Simulation summary

compound & symmetry & case & expt. & method & remark & result \\
\hline
Hf$_4$Pt$_3$Au & Pm & - & - & DFT-r2SCAN & - & ΔE$_{hull}$ 26 meV/atom; crystal binding energy relative to isolated atoms 6.78 eV per atom; N(E$_F$) 0.50 per eV per atom; bare Sommerfeld coefficient 9.44 mJ/(mol K²); volumetric mass density 16.38 g/cm³; formation energy with SOC -1.053 eV per atom \\
YScGe2 & Pmc21 & - & - & DFT-r2SCAN & - & ΔE$_{hull}$ 40 meV/atom; crystal binding energy relative to isolated atoms 4.88 eV per atom; N(E$_F$) 0.43 per eV per atom; bare Sommerfeld coefficient 4.04 mJ/(mol K²); volumetric mass density 5.53 g/cm³ \\
Nb3Ir & Pm-3n & - & - & PBEsol+DMFT & - & Sommerfeld coefficient 8.224 mJ/(mol K²) \\
YAu$_4$Al$_2$ & Pnma & - & - & DFT-r2SCAN & - & ΔE$_{hull}$ 41 meV/atom; crystal binding energy relative to isolated atoms 4.19 eV per atom; N(E$_F$) 0.39 per eV per atom; bare Sommerfeld coefficient 6.51 mJ/(mol K²); volumetric mass density 11.76 g/cm³; formation energy with SOC -0.646 eV per atom \\
Sr2Co(SeO3)3 & P-1 & - & - & r2SCAN+U & - & constant-volume heat capacity at 50 K 72 J/(mol K); constant-volume heat capacity at 100 K 156 J/(mol K); constant-volume heat capacity at 200 K 246 J/(mol K); constant-volume heat capacity at 298 K 294 J/(mol K); constant-volume heat capacity at 600 K 346 J/(mol K); constant-volume heat capacity at 1000 K 363 J/(mol K) \\
Sc$_2$MoN$_4$ & Pmma & - & - & PET-MAD, harmonic, on a structure that the potential relaxed and DFT didn't & - & upper edge divided by lower edge of the lowest-frequency gap in the phonon spectrum computed with a machine-learning force field (1 without a gap) 1.01; zero-point energy from a machine-learned potential 73.2 meV/atom; vibrational entropy at 298 K from a machine-learning potential 115.5 J/(mol K) \\
a-Hf$_{29.7}$Al$_{5.8}$Zr$_{3.1}$O$_{35.6}$N$_{25.8}$ & - & - & - & r2SCAN+rVV10 & a learned potential made the glass & S$_{vib}$ at T = 300 K 2.37 k_B per atom; zero-point vibrational energy (ZPVE) 70.7 meV/atom \\
Cu$_2$InGaSe$_4$ & I-4 & - & - & DFT-r2SCAN & - & mean linear expansion coefficient α at 300 K 8.764 ppm/°C; Grüneisen coefficient at a temperature of 300 K 1.008; constant-pressure heat capacity at 300 K 191.68 J/(mol K); 298.15 K entropy 304.00 J/(mol K) \\
LuMnSi & Pnma & - & - & DFT-r2SCAN & - & ΔE$_{hull}$ 0.0 meV/atom; crystal binding energy relative to isolated atoms 4.73 eV per atom; N(E$_F$) 0.69 per eV per atom; bare Sommerfeld coefficient 4.86 mJ/(mol K²); volumetric mass density 8.00 g/cm³ \\
ScNi4Si2 & P42/mnm & - & - & DFT-r2SCAN & - & ΔE$_{hull}$ 41 meV/atom; crystal binding energy relative to isolated atoms 5.23 eV per atom; N(E$_F$) 0.79 per eV per atom; bare Sommerfeld coefficient 13.09 mJ/(mol K²); volumetric mass density 6.38 g/cm³ \\
FeCo3Ni & Pmm2 & - & - & PBEsol+DMFT & not the ground state & Sommerfeld coefficient 61.40 mJ/(mol K²) \\
NbMo$_2$Si$_6$ & C222 & - & - & PBEsol+DMFT & - & Sommerfeld coefficient 6.210 mJ/(mol K²) \\
La$_6$CTe$_5$ & C2/m & - & - & r2SCAN+rVV10 & - & ΔE$_{hull}$ 29 meV/atom; crystal binding energy relative to isolated atoms 5.36 eV per atom; N(E$_F$) 0.57 per eV per atom; bare Sommerfeld coefficient 16.1 mJ/(mol K²); volumetric mass density 6.50 g/cm³; formation energy with SOC -1.559 eV per atom \\
Ti$_4$NbCo$_5$ & P4/mmm & at 3 GPa & - & PBEsol+DMFT & - & Sommerfeld coefficient 50.61 mJ/(mol K²) \\
LiGaRh4O8 & F-43m & - & - & DFT-r2SCAN & - & vibrational contribution to the entropy at 50 K 8 J/(mol K); vibrational contribution to the entropy at 100 K 39 J/(mol K); vibrational contribution to the entropy at 200 K 127 J/(mol K); vibrational contribution to the entropy at 298 K 216 J/(mol K); vibrational contribution to the entropy at 600 K 420 J/(mol K); vibrational contribution to the entropy at 1000 K 589 J/(mol K) \\
RuNi & P4/nmm & - & - & PBEsol+DMFT & - & Sommerfeld coefficient 8.480 mJ/(mol K²) \\
Ti$_3$Si$_2$ & P4/mbm & - & - & PBEsol+DMFT & - & Sommerfeld coefficient 11.860 mJ/(mol K²) \\
WNiP & P-62m & - & - & PBEsol+DMFT & - & Sommerfeld coefficient 6.204 mJ/(mol K²) \\
Hg$_4$OF$_6$ & P6$_3$mc & - & - & DFT-r2SCAN & - & constant-volume heat capacity at 50 K 94 J/(mol K); constant-volume heat capacity at 100 K 166 J/(mol K); constant-volume heat capacity at 200 K 228 J/(mol K); constant-volume heat capacity at 298 K 250 J/(mol K); constant-volume heat capacity at 600 K 267 J/(mol K); constant-volume heat capacity at 1000 K 272 J/(mol K) \\
Ti$_5$CrFe$_4$ & P4/mmm & - & - & DFT-r2SCAN & - & ΔE$_{hull}$ 27 meV/atom; crystal binding energy relative to isolated atoms 4.71 eV per atom; N(E$_F$) 0.43 per eV per atom; bare Sommerfeld coefficient 10.2 mJ/(mol K²); volumetric mass density 6.56 g/cm³ \\
Zr$_2$PdAl$_3$ & R-3m & -1.5% uniaxial strain along [1-100] & - & PBEsol+DMFT & - & Sommerfeld coefficient 15.750 mJ/(mol K²) \\
InTa3N6 & C2/m & - & - & PET-MAD, harmonic, at constant volume, on a structure that the potential relaxed and DFT didn't & - & harmonic vibrational heat capacity at T = 298 K using a machine-learning force field (MLFF) 184 J/(mol K) \\
CaIn$_2$O$_4$ & Cmcm & - & - & DFT-r2SCAN & - & constant-volume heat capacity at 50 K 21.0 J/(mol K); constant-volume heat capacity at 100 K 60.2 J/(mol K); constant-volume heat capacity at 200 K 116.2 J/(mol K); constant-volume heat capacity at 298 K 142.1 J/(mol K); constant-volume heat capacity at 600 K 165.2 J/(mol K); constant-volume heat capacity at 1000 K 170.8 J/(mol K) \\
wurtzite BAs & - & - & BAs (zincblende, F-43m): heat capacity 34 J/(mol K) (300 K) & r2SCAN, harmonic, at constant volume & - & harmonic heat capacity at 298 K by r2SCAN 34.0 J/(mol K) \\